DFT results

trigonal Au4Ga3Sn3 (space group #156)
functional: r2SCAN meta-GGA
hull distance: 15 meV/atom
cohesive energy: 3.36 eV per atom
D(EF): 0.33 per eV per atom
Sommerfeld parameter γ from the bare DOS at EF: 7.9 mJ/(mol K²)
mass density: 10.46 g/cm3
formation energy E_f calculated with spin–orbit coupling (SOC): -0.178 eV per atom

monoclinic LaCoSn (space group #12)
functional: r2SCAN meta-GGA
hull distance: 170 meV/atom
cohesive energy: 4.42 eV per atom
D(EF): 0.46 per eV per atom
Sommerfeld parameter γ from the bare DOS at EF: 3.27 mJ/(mol K²)
mass density: 7.50 g/cm3
formation energy E_f calculated with spin–orbit coupling (SOC): -0.443 eV per atom